We ran r2SCAN+rVV10 on C<sub>6</sub>O<sub>3</sub>N<sub>6</sub> (P2<sub>1</sub>) and found that its d<sub>NN</sub>(C–N) is 1.15 Å, its d<sub>NN</sub>(O–N) is 1.19 Å and its d<sub>NN</sub>(C–O) is 1.34 Å.